Computed values

Hf<sub>2</sub>ReAl [Fm-3m], partner: sapphire(0001) by r2SCAN+rVV10 -> interfacial adhesion work W<sub>adh</sub> with α-alumina (0001) (DFT, r²SCAN+rVV10) 3.67 J/m², W<sub>ad</sub>/W<sub>coh</sub> on α-Al2O3(0001) (r2SCAN+rVV10) 0.73